According to r²SCAN, GdFe3CoB (P6/mmm, #191) has a total magnetic moment per atom of 0.2 μB/atom.
At the r²SCAN+rVV10 level, HfBeBi (Cmcm) shows a total magnetic moment per atom of 0.0 μB/atom.
According to HSE06+D3, CdHfBr6 (R-3, #148) has a total magnetic moment per atom of 0.0 μB/atom.
According to r²SCAN, BaC4O4 (P4/mcc, #124) has a total magnetic moment per atom of 0.0 μB/atom.
According to PBE, trigonal Cs3Bi2Cl9 (P-3m1) has a total magnetic moment per atom of 0.0 μB/atom.
At the r²SCAN level, NaScW2O8 (C2/c, #15) shows a total magnetic moment per atom of 0.0 μB/atom.
According to PBE, LuNi3Si2 (P6/mmm, #191) has a total magnetic moment per atom of 0.0 μB/atom.
At the r²SCAN+rVV10 level, Pt3BrCl5 (C2/m) shows a total magnetic moment per atom of 0.0 μB/atom.